Calculated properties

r2SCAN+D3(BJ) predicts that CdHg2Zn2Te5 in R3m has a V/N of 32.0 A^3/atom.